ZnCoIrO6 in P-31c, no. 163 was studied in r2SCAN+U, where its field gradient Vzz (Zn) equals 1.12 ×10²¹ V/m², its field gradient's asymmetry (Zn) equals 0.62, its quadrupole coupling size (Zn) equals 3.29 MHz, its highest NQR line (Zn) equals 0.928 MHz and its field gradient's asymmetry (Co) equals 0.39.